Computed values

At the r2SCAN level, Cu4 Ge4 Mg3 (Immm, no. 71) shows an avg. Bader charge (Mg) of 1.63 e, an avg. Bader charge (Cu) of -0.25 e and an avg. Bader charge (Ge) of -0.97 e.
At the HSE06 level, Au2 Ge2 Ti1 Y1 (P3m1, no. 156) shows a DOS near EF (about ±0.2 eV) of 0.209 states/eV per atom, a near-EF spin polarization of 71.97 % and a maximum spin magnetic moment on a single atom of 0.988 μB.
According to r2SCAN, ScRh2Sn2 (Pmmn) has a reflectance at 450 nm of 42 %, a reflectance at 550 nm of 44 %, a reflectance at 633 nm of 47 % and a reflectance at 650 nm of 48 %.
According to r2SCAN, the random-alloy phase of Cu₂Hg₀.₂₅Co₀.₇₅GeS₄ (I4̄2m, no. 121) has a crystallographic density Dx of 4.73 g cm⁻³ and a unit-cell volume increase over the Vegard value of -0.2 %.
According to r2SCAN+rVV10 with HSE06 band edges, Nb(Mo) in Mo1 Te2 (P6̄m2, no. 187) (site 2h at 1/3 2/3 0.32, in the growth that favours it most) has a ΔEf(q = +1) with the Fermi energy at the VBM of 0.48 eV, a ΔEf(q = 0) with the Fermi energy at the VBM of 0.29 eV and a ΔEf(q = -1) with the Fermi energy at the VBM of 0.61 eV.
At the r2SCAN+rVV10 level, ordered Ba₀.₈Ca₀.₂Te (R3̄m, no. 166) shows a gravimetric heat capacity at constant volume (298 K) of 0.200 J/(g K).
According to r2SCAN with spin–orbit coupling, beta-GeSe2 (P21/c) has a Seebeck coefficient along the most conductive principal axis at 900 K without doping of -551 uV/K, a zero-doping Seebeck coefficient at 900 K in the second most conductive principal direction of 65 uV/K and an intrinsic Seebeck coefficient along the least conductive principal axis at 900 K of -186 uV/K.
According to r2SCAN+rVV10, S4 Ta1 Y1 (C2/c, no. 15) has an elastic tensor component C11 of 119 GPa, an elastic tensor component C12 of 19.4 GPa, an elastic tensor component C13 of 43.2 GPa, an elastic tensor component C22 of 16.2 GPa, an elastic tensor component C23 of 2.7 GPa and an elastic tensor component C33 of 111 GPa.
At the r2SCAN level, Eu1 O6 Sr2 Te1 (P2₁/c, no. 14) shows a tellurium 5p occupation number per atom of 1.3, a mean energy of the filled tellurium 5p states measured from the Fermi level of -8.34 eV, an oxygen 2p occupation number per atom of 5.0 and a mean energy of the filled oxygen 2p states measured from the Fermi level of -5.37 eV.
At the LDA level, COS (R3m) shows a frequency of the lowest Γ-point optical mode (negative values denote imaginary frequencies) of 116.2 cm^-1.
At the r2SCAN+rVV10 level, Ba3 Br1 Ga1 S4 (Pnma, no. 62) shows a Ba-projected mean phonon frequency of 83 cm^-1, a Ga-projected mean phonon frequency of 196 cm^-1, a S-projected mean phonon frequency of 208 cm^-1 and a Br-projected mean phonon frequency of 95 cm^-1.
According to r2SCAN, Co1 P1 Pt1 (P4/nmm, no. 129) has an Im ε_inter at ħω = 3 eV of 12 and an Im ε_inter at ħω = 5 eV of 11.
At the r2SCAN+rVV10 level, Sr8NiCu2 (C2/m) shows a heat of formation of 0.07 eV per atom.
According to r2SCAN, Gd1 H6 Na1 Rh1 (F4̄3m, no. 216) has an Im ε_inter at ħω = 3 eV of 1.4 and an Im ε_inter at ħω = 5 eV of 6.2.
According to r2SCAN+U, Ag2 Br6 Ce1 Tl1 (R3, no. 146) has an energy separation between the spin-up and spin-down valence band maxima of 0.01 eV and an opposite-spin conduction band edge above the CBM of 0.62 eV.
At the LDA level, Ba1 Hf1 P1 Sb1 (Cm, no. 8) shows a DOS near EF (about ±0.4 eV) of 0.305 states/eV per atom.
According to r2SCAN, Cu15 Si1 Zn4 (P4/mmm, no. 123) has an Im ε_inter at ħω = 3 eV of 7.9 and an Im ε_inter at ħω = 5 eV of 6.6.
According to rMS-RPBEl, a sheet of Mo2Se3Te (Pm) (3 layers) (remark: doubtful) has a workfunction of 5.06 eV.
At the r2SCAN+rVV10 level, cubic InSb(100) with a cubic TaN(100) overlayer (remark: this method failed a lab check: work of separation) shows an interfacial work of separation of 1.11 J m-2.
According to LDA, Sc2N (P63mc) has a DOS near EF (about ±0.2 eV) of 0.848 states/eV per atom.
At the HSE06 with spin-orbit coupling level, beta-GeS2 (P21/c) (on the r2SCAN+rVV10 structure) shows a calculated VBM–CBM gap of 3.47 eV. In the lab, GeS2 (amorphous, glass) shows an optical gap of 3.2 eV (approximate).
At the r2SCAN level, ZrTa3C4 (Cmmm) shows a bulk resistivity at room temperature of 22.7 uOhm cm.
At the r2SCAN level, Co1 Fe2 N1 Ni1 (P4/mmm, no. 123) shows a shortest Ni–N bond length of 1.83 Å, a shortest Fe–N bond length of 1.90 Å and a shortest Fe–Co bond length of 2.64 Å.
According to r2SCAN, La2 O7 Sr1 Te1 (P2₁/c, no. 14) has a B/G of 1.86, a longitudinal sound velocity vL of 5.22 km/s, a sound velocity vT (shear mode) of 2.92 km/s, an average elastic wave velocity vm of 3.25 km/s, a TD of 398 K and a κph,min of 1.0 W m⁻¹ K⁻¹.
According to r2SCAN+rVV10, Cs2 I5 Sb1 (I4mm, no. 107) has an energy above the convex hull of 43 meV/atom, a crystal binding energy relative to isolated atoms of 2.54 eV per atom, a crystallographic density Dx of 4.36 g cm⁻³ and an E_form (SOC) of -1.074 eV per atom.
At the r2SCAN level, Bi2 Mg1 O4 (C2/m, no. 12) shows an electron Fröhlich coupling constant of 1.91, an electron-polaron binding energy Eb of 105 meV, a polaronic electron mass of 0.70 m₀, a Fröhlich α (holes) of 3.44, a hole polaron binding energy of 196 meV and a m_pol (holes) of 3.7 m₀.
According to r2SCAN+rVV10, Cs2 Mn1 Se4 Zr1 (Fddd, no. 70) has a magnetic moment per atom of 0.00 μB per atom.
According to r2SCAN with spin–orbit coupling, electron transport in SrCl₂·6H₂O (P321, no. 150) has a thermopower S with 1e+18 carriers/cm³ at 900 K of -539 uV/K, a thermopower S with 1e+19 carriers/cm³ at 900 K of -342 uV/K and a thermopower S with 1e+20 carriers/cm³ at 900 K of -160 uV/K.
According to r2SCAN with HSE06 band edges, S on F's site in matlockite-type SrClF (P4/nmm) (in the growth that favours it most) has a formation energy with the Fermi level at midgap of 2.58 eV.
According to r2SCAN, C3 Nb2 Ta2 (C2/m, no. 12) has an avg. Bader charge (Ta) of 1.66 e, an avg. Bader charge (Nb) of 1.27 e and an avg. Bader charge (C) of -1.95 e.
According to r2SCAN+U, Cs4PuBr6 (Cmce) has an energy above the convex hull of 0.0 meV/atom and a crystallographic density Dx of 4.32 g cm⁻³.
According to PBEsol, the (100) surface of As1 Ni1 Ti2 (P2₁/m, no. 11) (9.3 Å film) has a workfunction of 4.20 eV.